| Compound | Method | Shortest distance across the interface [Å] | Interface dipole barrier [eV] |
|---|---|---|---|
| cubic NiAl(111)/trigonal La$_2$O$_2$S(0001) junction | r2SCAN+rVV10 | 1.83 | 2.28 |
| Fm-3m Al(100) on Fd-3m ZnGa2O4(100), fit 4 | r2SCAN+rVV10 | 1.77 | -0.210 |